DFT results

crystal & space group & case & method & longest distance from As to its first shell of neighbours [Å] & change in volume [%] \\
\hline
monoclinic BiAsSe & #12 & at 1.5 gigapascals & r2SCAN+D3(BJ) & 2.453 & -3.444 \\
monoclinic InAl$_{2}$GaAsBi$_{3}$ & #6 & at 1 gigapascals & r²SCAN & 2.664 & -2.019 \\